| compound | symmetry | method | result |
|---|---|---|---|
| cubic YAg₂In | Fm3̄m, no. 225 | r2SCAN+rVV10 | unit cell volume 330.6 Å³; number of formula units Z 4; volume per atom 20.66 Å³ |
| tetragonal Fe₄CoPd₂Ni | I4/mmm, no. 139 | SevenNet-l3i5 (machine-learned potential) | unit cell volume 200.7 Å³; number of formula units Z 2 |
| orthorhombic MnFe₄Si₃ | Amm2, no. 38 | DFT-r2SCAN | unit cell volume 373.1 Å³; number of atoms in the cell 32 |
| GeSSe | P3m1 | PET-OMAD-S+D3(BJ) (machine-learned potential) | unit cell volume 58.20 Å³; number of atoms in the cell 3 |
| orthorhombic CaSrSn₂O₆ | Amm2, no. 38 | MACE-MPA-0 (machine-learned potential) | unit cell volume 276.2 Å³; number of formula units Z 2 |
| rhombohedral BaLa₂Pt | R3̄m, no. 166 | AM05 | unit cell volume (hexagonal axes) 470.7 Å³; number of atoms in the cell 12 |
| rhombohedral ordered ScGa₀.₅Al₁.₅ | R3̄m, no. 166 | DFT-PBEsol | unit cell volume (hexagonal axes, 18 atoms) 314.2 Å³ |
| orthorhombic TiTaW₆ | Amm2, no. 38 | DFT-r2SCAN | unit cell volume (Z = 2) 256.8 Å³ |
| orthorhombic ordered In₀.₅Al₀.₅P₀.₅As₀.₅ | Pmm2, no. 25 | DFT (LDA) | unit cell volume 94.63 Å³; number of atoms in the cell 4; volume per atom 23.66 Å³ |
| rhombohedral Al₆TeO₁₂ | R3̄, no. 148 | DFT-HSE06 | unit cell volume (hexagonal axes) 503.9 Å³; number of atoms in the cell 57; volume per atom 8.840 Å³ |
| tetragonal Ru₂TiGe | P4/mmm, no. 123 | DFT-r2SCAN | unit cell volume (4 atoms) 55.20 Å³ |
| TbN | Fm-3m | DFT (LDA) | unit cell volume (8 atoms) 114.1 Å³; volume per atom 14.26 Å³ |
| AgAu3C4N4S4 | Pm | PET-OMAD-S+D3(BJ) (machine-learned potential) | unit cell volume (16 atoms) 278.0 Å³; volume per atom 17.37 Å³ |
| Sc3CuIn2 | P4/mmm | DFT-PBEsol | unit cell volume 119.7 Å³; number of atoms in the cell 6 |
| tetragonal Sm₇Hg₆Si₂ | I4/mmm, no. 139 | DFT-r2SCAN | unit cell volume (Z = 2) 792.0 Å³; volume per atom 26.40 Å³ |
| InCu2Ga3O6 | C2/m | r2SCAN+D3(BJ)-ATM | unit cell volume 277.1 Å³; number of formula units Z 2 |
| TiCu4Al3 | P4/mmm | DFT-r2SCAN | unit cell volume 105.5 Å³; number of formula units Z 1 |
| rhombohedral Ca₂NH | R3m, no. 160 | SOGGA | unit cell volume (hexagonal axes) 190.3 Å³; number of formula units Z 3 |
| monoclinic La₆BiAs₂Te₃ | C2/m, no. 12 | r2SCAN+rVV10 | unit cell volume 785.0 Å³; number of atoms in the cell 24 |
| cubic Ta₆GaSi | Pm3̄, no. 200 | DFT-r2SCAN | unit cell volume (8 atoms) 135.0 Å³ |
| monoclinic Ga₃P₂As | Cm, no. 8 | GFN1-xTB (tight binding) | unit cell volume 550.5 Å³; number of formula units Z 4; volume per atom 22.94 Å³ |
| rhombohedral W₃Re₂ | R3̄m, no. 166 | DFT-PBEsol | unit cell volume (hexagonal axes, 15 atoms) 229.1 Å³ |
| monoclinic CO₂ | C2, no. 5 | DFT-r2SCAN | unit cell volume (Z = 8) 218.9 Å³ |
| hexagonal Ca₃PtAl₃Si₂ | P6̄2m, no. 189 | DFT-r2SCAN | unit cell volume (9 atoms) 179.1 Å³; volume per atom 19.90 Å³ |
| tetragonal Ca₄BiSe₂Cl | I4/mmm, no. 139 | BLYP | unit cell volume (16 atoms) 477.2 Å³ |
| C | P6/mmm | rev-vdW-DF2 | unit cell volume 18.60 Å³; number of atoms in the cell 2 |
| trigonal BiAuNiSn | P3m1, no. 156 | DFT-PBE | unit cell volume (Z = 1) 87.04 Å³ |
| cubic NbMo | Pm3̄m, no. 221 | HSE12s | unit cell volume 32.77 Å³; number of atoms in the cell 2 |
| tetragonal ordered ZrNbAl₀.₅Ga₀.₅ | P4/nmm, no. 129 | MACE-MPA-0 (machine-learned potential) | unit cell volume 234.0 Å³; number of atoms in the cell 12 |
| Ti2RuO | C2/m | DFT-r2SCAN | unit cell volume 1418 Å³; number of formula units Z 28 |
| cubic ZnBe₃Te₄ | P4̄3m, no. 215 | DFT-r2SCAN | unit cell volume (8 atoms) 192.8 Å³; volume per atom 24.10 Å³ |
| cubic Ag₄I₃Cl | Pm3̄m, no. 221 | DFT-r2SCAN | unit cell volume 216.0 Å³; number of formula units Z 1 |